Simulation summary

Within r2SCAN+rVV10, As1 Cu1 K6 O2 (Cmmm) is found to have a unit cell volume (20 atoms) of 508.2 Å³.